| crystal | space group | theory | result |
|---|---|---|---|
| CeCoPH | P4/nmm | r²SCAN | unit cell volume (Z = 2) 114.3 Å³ |
| germanium monoxide | P4/nmm, no. 129 | r²SCAN+rVV10 | cell volume 54.35 Å³; number of atoms in the cell 4; volume per atom 13.59 Å³ |
| Cu2CdO4 | I41/amd | r²SCAN | cell volume (28 atoms) 342.7 Å³ |
| inverse perovskite InSc3N | - | GGA-PBEsol | unit cell volume (5 atoms) 86.33 Å³; volume per atom 17.27 Å³ |
| Ti5Ir | Cmmm | SOGGA | unit cell volume 187.1 Å³; number of atoms in the cell 12 |
| Ni4OF6 | P63mc | PBE+U | conventional cell volume 235.2 Å³; number of formula units Z 2 |
| Sc4MgP4O | P-43m, no. 215 | GGA-PBEsol | cell volume (10 atoms) 185.5 Å³ |
| AcBaO2Br | I4mm, no. 107 | MACE-MPA-0 (machine-learned potential) | volume of the conventional unit cell (Z = 2) 265.0 Å³; volume per atom 26.50 Å³ |
| lutetium aluminum niobium oxide (Lu2AlNbO7) | Cm, no. 8 | vdW-DF-cx | volume of the conventional unit cell (22 atoms) 311.3 Å³; volume per atom 14.15 Å³ |
| Mg-Pd-Ga-Sn compound MgPd2Ga2Sn | R3m, no. 160 | r²SCAN | unit-cell volume (hexagonal axes) 344.9 Å³; number of atoms in the cell 18 |
| Rb2TeCl4Br2 | I4/mmm | CHGNet 0.3.0 (machine-learned potential) | conventional cell volume (Z = 2) 614.9 Å³; volume per atom 34.16 Å³ |
| Cd3SSe2 | Cc, no. 9 | Stillinger-Weber (force field) | unit cell volume 640.8 Å³; number of formula units Z 4 |